Calculated properties

monoclinic Fe₅Co₂Ni₅ [C2/m]; DFT-r2SCAN; energy of formation: -0.07 eV per atom
tetragonal CaCuPN [P4/nmm]; HSE03; density of states within about 0.2 eV of the Fermi level: 0.171 states/eV per atom
tetragonal Na₂RbPS₄ [I4̄2m]; r²SCAN+SOC; hole mass (harmonic mean over directions): 1.669 m_e
trigonal GeSiO₄ [P3₁21]; DFT-r2SCAN; static permittivity: 5.2